At the rev-vdW-DF2 level, an atomically thin sheet of GaTeSiAs (two layers, parallel, Te over Si) shows a bilayer binding energy of 0.292 J m⁻².
According to MACE-MPA-0+D3(BJ) (machine-learned potential), an atomically thin sheet of VSe$_{2}$H (two layers, parallel, Se over Se) has a bilayer binding energy of 0.432 J m⁻².
According to rVV10, a sheet of BSe (two layers, parallel, Se over Se) has a bilayer binding energy of 0.263 J m⁻².